Calculated properties

formula & symmetry & case & functional & result \\
\hline
Sr$_{2}$CaO$_{3}$ & No. 164 & (10-10) facet, d$_{slab}$ = 12.3 Å & HLE16 & surface electron affinity 2.04 eV \\
SrSc$_{2}$Se$_{4}$ & No. 10 & - & r2SCAN+rVV10 & first-neighbor distance r(Sc–Se) 2.66 Å; first-neighbor distance r(Sr–Se) 3.04 Å \\